{"formula": "monoclinic AsGe", "case": "electrons in the conduction band", "xc": "HSE06 + spin-orbit coupling", "S at carrier concentration 1e+18 cm⁻³ and T = 300 K [μV/K]": -328, "S at carrier concentration 1e+19 cm⁻³ and T = 300 K [μV/K]": -212, "S at carrier concentration 1e+20 cm⁻³ and T = 300 K [μV/K]": -140, "S at carrier concentration 1e+21 cm⁻³ and T = 300 K [μV/K]": -49}